Formula; Symmetry; System; Method; Remark; Result
wurtzite GaN; P63mc; fluorine–zinc complex (F(i)–Zn(Ga)); HSE06; "Zn_Ga–F_i(+1) can rearrange into a lower defect; Zn_Ga–F_i can rearrange into a lower defect"; magnetic moment (q = +1) 1 Bohr magnetons
C; Fd-3m; oxygen–boron complex (O(C)–B(C)); HSE06; another spin is within 0.1 eV; magnetic moment (q = -1) 0 Bohr magnetons
α-quartz GeO2; P3121; F on O's site next to a vacancy of O; HSE06; F_O–v_O(+3) may not be converged; magnetic moment (q = +3) 0 Bohr magnetons
4H-SiC; -; arsenic-for-silicon substitution; HSE06; -; magnetic moment (q = +1) 0 Bohr magnetons
α-quartz SiO2; P3221; vacancy–arsenic complex (Vac(Si)–As(Si)); HSE06; "As_Si–v_Si(-5) can rearrange into a lower defect; the host may rearrange around As_Si–v_Si(-5); As_Si–v_Si(-5) may not be converged"; magnetic moment (q = -5) 0 Bohr magnetons
diamond cubic Si; -; nickel–arsenic complex (Ni(i)–As(Si)); HSE06; -; magnetic moment (q = +1) 0 Bohr magnetons
zincblende ZnSe; -; vacancy–indium complex (Vac(Zn)–In(Zn)); HSE06; -; "magnetic moment (q = 0) 1 Bohr magnetons; magnetic moment (q = -1) 0 Bohr magnetons"
monoclinic ZrO2; P21/c; barium-for-zirconium substitution; HSE06; the host may rearrange around Ba_Zr(0); magnetic moment (q = 0) 0 Bohr magnetons
HfZrO4; Pc; aluminum–aluminum complex (Al(Zr)–Al(Hf)), chemically ordered alloy; HSE06; -; magnetic moment (q = -2) 0 Bohr magnetons
wurtzite BeO; -; vacancy–lithium complex (Vac(Be)–Li(Be)); HSE06; "Li_Be–v_Be(+2) can rearrange into a lower defect; the host may rearrange around Li_Be–v_Be(+2); Li_Be–v_Be can rearrange into a lower defect; another spin is within 0.1 eV"; magnetic moment (q = +2) 1 Bohr magnetons
wurtzite AlN; -; vacancy–boron complex (Vac(N)–B(Al)); HSE06; "B_Al–v_N(-3) can rearrange into a lower defect; B_Al–v_N can rearrange into a lower defect"; magnetic moment (q = -3) 0 Bohr magnetons
hafnon (HfSiO4); -; vacancy–titanium complex (Vac(Si)–Ti(Hf)); HSE06; "the host may rearrange around Ti_Hf–v_Si(-5); Ti_Hf–v_Si(-5) may not be converged; Ti_Hf–v_Si can rearrange into a lower defect"; magnetic moment (q = -5) 1 Bohr magnetons
zincblende InP; F-43m; tin–selenium complex (Sn(In)–Se(P)); HSE06; -; "magnetic moment (q = +2) 0 Bohr magnetons; magnetic moment (q = +1) 1 Bohr magnetons; magnetic moment (q = 0) 0 Bohr magnetons"
CuAu-I ordered InGaAs2; -; hydrogen–hydrogen complex (H(i)–H(i)), chemically ordered alloy; HSE06; -; magnetic moment (q = 0) 0 Bohr magnetons
InGaZnO4; P2/m; interstitial F, an ordered alloy; HSE06; "F_i(+1) can rearrange into a lower defect; F_i can rearrange into a lower defect"; magnetic moment (q = +1) 2 Bohr magnetons
fluorite CaF2; -; fluorine–vacancy complex (F(i)–Vac(Ca)); HSE06; the host may rearrange around v_Ca–F_i(+2); magnetic moment (q = +2) 1 Bohr magnetons